Computed values

IrO2 (100) grown on V2AlC (0001) by r2SCAN+rVV10 → ideal work of separation 5.69 J/m², shortest film–substrate distance 1.85 angstrom, work function difference (film minus the substrate) 1.21 eV